Task: estimate the r2SCAN meta-GGA result for C<sub>2</sub>LiO<sub>6</sub>Tl [R-3].
Answer: volume of the unit cell (hexagonal axes, 30 atoms) 310.5 Å³